DFT results

DFT (r2SCAN) run on Ca2SeF2 (P-3m1) finished: min. optical phonon freq. at Γ (imag. as negative) = 151.8 cm^-1, mean electronic dielectric constant ε∞ = 3.406, directionally averaged long-wavelength refractive index = 1.846, birefringence (ne − no) = -0.104